Calculated properties

## tetragonal MgF<sub>2</sub>(100) on tetragonal Ga<sub>2</sub>Te<sub>5</sub>(100)
r2SCAN+rVV10 results
work of separation: 0.142 J/m²
minimum interfacial distance: 2.97 Å
interfacial dipole shift: 0.318 eV

## monoclinic WB (P2<sub>1</sub>/m, No. 11)
DFT (LDA) results
calculated energy gap: 0.00 eV
lab value: WB (β, orthorhombic Bf CrB-type, Cmcm): band gap = 0 eV (metallic, no gap)

## triclinic CuAgSF<sub>6</sub> (P-1, No. 2)
r2SCAN+rVV10 results
mass per unit volume: 4.45 g/cm^3
E<sub>hull</sub> (compound itself excluded from the hull): 42 meV per atom
cohesive energy E<sub>c</sub>: 3.36 eV atom⁻¹

## Ba2Ag(PO4)2 (C2/m)
DFT-r2SCAN results
hull distance: 0.0 meV per atom
cohesive energy E<sub>c</sub>: 5.39 eV atom⁻¹
mass per unit volume: 4.38 g/cm^3

## Ho3InN (Pm-3m)
DFT-r2SCAN results
Drude plasma frequency: 3.31 eV
√⟨v_F²⟩: 5.02 ×10⁵ m/s
ρ<sub>0λ</sub> product: 22.5 ×10⁻¹⁶ Ω m²

## orthorhombic MnSeO<sub>4</sub> (Pmn2<sub>1</sub>, No. 31)
r2SCAN+U results
bulk modulus B<sub>0</sub>: 68 GPa

## orthorhombic ZnRuNiHf (Pmmm, No. 47)
DFT-r2SCAN results
interband imaginary permittivity ε″ at 3 eV: 14
interband imaginary permittivity ε″ at 5 eV: 11

## Ti3C2Ta (P63/mmc)
DFT-HSE06 results
bulk modulus B<sub>0</sub>: 195 GPa

## orthorhombic RhSc<sub>2</sub>O<sub>5</sub> (Pmn2<sub>1</sub>, No. 31)
DFT-r2SCAN results
mass per unit volume: 4.81 g/cm^3
E<sub>hull</sub> (compound itself excluded from the hull): 79 meV per atom
cohesive energy E<sub>c</sub>: 6.15 eV atom⁻¹
electronic density of states at the Fermi level N(E<sub>F</sub>): 0.13 per eV per atom

## rhombohedral CsPb<sub>2</sub>PoCO<sub>3</sub>F (R3m, No. 160)
HSEsol results
E<sub>form</sub>: -1.43 eV atom⁻¹

## delafossite CuLaO<sub>2</sub>
DFT-r2SCAN results
m<sub>e</sub>* (∥ ab): 0.68 m₀
electron effective mass along c: 1.2 m₀

## tetragonal Cu<sub>4</sub>Ac<sub>4</sub>O<sub>4</sub>Se<sub>3</sub>S (I4mm, No. 107)
DFT-PBEsol results
m<sub>e</sub>*: 0.28 m₀

## triclinic C<sub>5</sub>H<sub>7</sub>N<sub>3</sub>OS<sub>2</sub> (P-1, No. 2)
r2SCAN+rVV10 results
pressure derivative of the band gap: -132 meV/GPa
calculated volume deformation potential of the band gap a<sub>V</sub>: 1.89 eV
calculated derivative of the smallest direct gap with respect to ln V: 1.86 eV
inverse volume compressibility: 14.4 GPa

## hexagonal Zr<sub>2</sub>BS (P6<sub>3</sub>/mmc, No. 194)
DFT-r2SCAN results
E<sub>form</sub>: -1.40 eV atom⁻¹

## orpiment (As<sub>2</sub>S<sub>3</sub>)
r2SCAN+rVV10 results
hull distance: 0.0 meV per atom
cohesive energy E<sub>c</sub>: 3.24 eV atom⁻¹
mass per unit volume: 3.46 g/cm^3
lab value: density = 3.49 g/cm³ (orpiment, specific gravity); As2S3 (phase not stated): cohesive energy = 3.32 eV per atom (heats of formation)

## monoclinic Ag<sub>3</sub>Mg<sub>9</sub>La (C2/m, No. 12)
DFT-r2SCAN results
La 5d PDOS at E<sub>F</sub> (states/eV/La atom): 1.77
La 4f PDOS at E<sub>F</sub> (states/eV/La atom): 0.096
Ag 4d PDOS at E<sub>F</sub> (states/eV/Ag atom): 0.036